First-principles data

compound	space group	case	theory	result
Li4AgCl5	R3m	-	vdW-DF-C09	hole mass (harmonic mean over directions) 2.217 m_e
Pb2Hf2ZrO8	C2/m	at 10 GPa	r2SCAN	hole mass (harmonic mean over directions) 0.751 m_e; median energy of the optical transitions 7.791 eV
MgGa2GeN4	I-42m	-	LDA	hole mass (harmonic mean over directions) 0.542 m_e
CdSn2O2Br2	C2/m	-	r²SCAN+rVV10	hole mass (harmonic mean over directions) 1.059 m_e